{"compound": "Nb0.73La0.2Si0.07O2.27 glass", "method": "r2SCAN+rVV10", "remark": "a learned potential made the glass", "harmonic heat capacity (500 K) [J/(g K)]": 0.536, "harmonic heat capacity (600 K) [J/(g K)]": 0.556}
{"compound": "Ba2CuGaS4", "space_group": "P21/m, no. 11", "method": "r²SCAN", "rms displacement along one axis at 298 K (Ba) [Å]": 0.115, "rms displacement along one axis at 298 K (Cu) [Å]": 0.129, "rms displacement along one axis at 298 K (Ga) [Å]": 0.093, "rms displacement along one axis at 298 K (S) [Å]": 0.115}
{"compound": "Mn3RuIr2Si3 (140) surface", "space_group": "Amm2, no. 38", "method": "r²SCAN", "surface energy [J/m²]": 1.97}
{"compound": "Ra2Ta5O9", "space_group": "P4/mmm, no. 123", "method": "r²SCAN", "density [g/cm³]": 11.49, "energy above competing phases [meV/atom]": 23, "cohesive energy [eV/atom]": 7.04, "states at Fermi level [per eV per atom]": 0.13}
{"compound": "Nb2Al", "space_group": "I4/mmm, no. 139", "method": "r²SCAN", "formation energy [eV per atom]": -0.20}
{"compound": "ZnIn2Ga2", "space_group": "R-3m, no. 166", "method": "r²SCAN", "field gradient Vzz (Zn) [×10²¹ V/m²]": -3.21, "field gradient's asymmetry (Zn)": 0.00, "quadrupole coupling size (Zn) [MHz]": 9.46, "highest NQR line (Zn) [MHz]": 2.84, "field gradient Vzz (Ga) [×10²¹ V/m²]": -4.32, "field gradient's asymmetry (Ga)": 0.00}
{"compound": "V2CuGa", "space_group": "P21/m", "system": "(010) surface, 4.7 Å film", "method": "LDA", "work function [eV]": 4.29}
{"compound": "Na2Sb4O7", "space_group": "C2/c, no. 15", "system": "temperature: 300 K", "method": "r²SCAN", "frequency below which heat is carried in 100 nm grains (50%) [cm-1]": 38, "frequency below which heat is carried in 100 nm grains (90%) [cm-1]": 227}
{"compound": "Ba3Ag2S4", "space_group": "C2/m, no. 12", "method": "HSE", "calculated least direct gap [eV]": 2.64}
{"compound": "As2OS2", "space_group": "P1", "method": "r2SCAN+rVV10", "remark": "without LO-TO splitting", "highest zone-center phonon frequency [cm⁻¹]": 740}
{"compound": "V5Ru2Fe", "space_group": "I4/mmm, no. 139", "system": "-2% uniaxial strain parallel to [001]", "method": "mBEEF", "density of states within about 0.2 eV of the Fermi level [states/eV per atom]": 0.729}
{"compound": "SrPd2Al2", "space_group": "P4/nmm, no. 129", "method": "r²SCAN", "permittivity at 633 nm (ε1)": -11, "permittivity at 633 nm (ε2)": 11}
{"compound": "TlLuZr2O6", "space_group": "R-3", "method": "r²SCAN", "volume [Å³ per atom]": 18.6}
{"compound": "cubic magnesium hexafluorozirconate", "method": "r²SCAN", "bulk modulus [GPa]": 82}
{"compound": "Ag2ZnFeF7", "space_group": "Imma", "method": "r2SCAN+U", "field gradient Vzz (Zn) [×10²¹ V/m²]": -3.33, "field gradient's asymmetry (Zn)": 0.49, "quadrupole coupling size (Zn) [MHz]": 9.82, "highest NQR line (Zn) [MHz]": 2.83, "field gradient Vzz (Fe) [×10²¹ V/m²]": 3.72, "field gradient's asymmetry (Fe)": 0.11}
{"compound": "Mn2CrAl", "space_group": "P4/mmm", "method": "r²SCAN", "remark": "elastically unstable", "elastic constant (C11) [GPa]": 83.2, "elastic constant (C12) [GPa]": 90.0, "elastic constant (C13) [GPa]": 49.2, "elastic constant (C33) [GPa]": 108, "elastic constant (C44) [GPa]": 99.9, "elastic constant (C66) [GPa]": 98.6}
{"compound": "Pt2Al3", "space_group": "P-3m1, no. 164", "method": "r²SCAN", "vibrational free energy (50 K) [meV/atom]": 39, "vibrational free energy (100 K) [meV/atom]": 36, "vibrational free energy (200 K) [meV/atom]": 21, "vibrational free energy (298 K) [meV/atom]": -5, "vibrational free energy (600 K) [meV/atom]": -124, "vibrational free energy (1000 K) [meV/atom]": -341}
{"compound": "V6InSb", "space_group": "Pm-3, no. 200", "method": "r2SCAN+SOC", "volume [Å³ per atom]": 14.9}
{"compound": "C4H12Br4FeP", "space_group": "F-43m", "method": "r2SCAN+D3(BJ)", "hole mass (harmonic mean over directions) [m_e]": 1.198, "largest spin moment on one atom [μB]": 3.860}
{"compound": "C13H21NaO4", "space_group": "P1, no. 1", "method": "r2SCAN+rVV10 shifted to the HSE06 gap", "refractive index at long wavelengths": 1.62, "electronic permittivity": 2.62, "refractive index at 589 nm": 1.64, "birefringence at long wavelengths": 0.117, "birefringence at 589 nm": 0.135, "Abbe number": 34}
{"compound": "TlPd3O4", "space_group": "Fm-3m", "method": "r2SCAN with spin–orbit coupling", "remark": "The undoped crystal's own electrons and holes change the coefficient by 10 μV/K or more up to 10¹⁸ per cm³ at 900 K, and the second set's often at heavier doping and lower temperature too. Those values hang on the gap, and on giving electrons and holes the same relaxation time. r2SCAN usually makes a gap too narrow. HSE06 gives these bands a gap of 1.96 eV", "undoped Seebeck coefficient (900 K) [μV/K]": -55}
{"compound": "La3CoAl2O9", "space_group": "P-3m1", "method": "r2SCAN+U", "mean electron effective mass [electron masses]": 2.00}
{"compound": "Cd3PbSe2Te2", "space_group": "Fmm2", "method": "r²SCAN", "mean electron effective mass [electron masses]": 0.27}
{"compound": "Ce2PaNp3P6", "space_group": "C2/m, no. 12", "method": "r²SCAN", "formation energy [eV per atom]": -1.61}
{"compound": "LiNi2Si", "space_group": "Fm-3m", "method": "r2SCAN+rVV10", "formation energy [eV per atom]": -0.50}
{"compound": "Ca2Pd3Ga2", "space_group": "C2/m, no. 12", "method": "r²SCAN", "electrons per atom (filled shells, Pd 4d)": 9.4, "band centre from the Fermi level (filled shells, Pd 4d) [eV]": -3.07, "electrons per atom (filled shells, Ga 4s)": 1.4, "band centre from the Fermi level (filled shells, Ga 4s) [eV]": -6.34, "electrons per atom (filled shells, Ga 4p)": 2.4, "band centre from the Fermi level (filled shells, Ga 4p) [eV]": -2.62}
{"compound": "Ba4Sn3O10", "space_group": "Cmce", "system": "(001) surface, ending in half a plane of O over O, from the bulk band edges", "method": "HSE", "surface electron affinity [eV]": 2.51}
{"compound": "ZrPd14In", "space_group": "P4/mmm, no. 123", "method": "r²SCAN", "states at the Fermi level per eV per atom of its element (Zr 4d)": 0.25, "states at the Fermi level per eV per atom of its element (Pd 4d)": 0.83, "states at the Fermi level per eV per atom of its element (In 5s)": 0.089, "states at the Fermi level per eV per atom of its element (In 5p)": 0.29}
{"compound": "Fr2TlIn3Cl6", "space_group": "Amm2, no. 38", "method": "optB88-vdW", "mean electron effective mass [electron masses]": 0.61}
{"compound": "MnTi4Te8", "space_group": "C2/m, no. 12", "method": "r2SCAN+rVV10", "sizes of spin moments (with spin-orbit coupling, Mn) [μB]": 4.16, "sizes of spin moments (with spin-orbit coupling, Ti) [μB]": 0.38, "net spin moment (with spin-orbit coupling) [μB per formula unit]": 2.82}
{"compound": "LaV3O9", "space_group": "P21/m, no. 11", "method": "r²SCAN", "field gradient Vzz (La) [×10²¹ V/m²]": -7.22, "field gradient's asymmetry (La)": 0.02, "quadrupole coupling size (La) [MHz]": 36.0, "highest NQR line (La) [MHz]": 7.71}
{"compound": "BiNi4O8", "space_group": "R-3, no. 148", "method": "HSE", "calculated band gap [eV]": 0.67}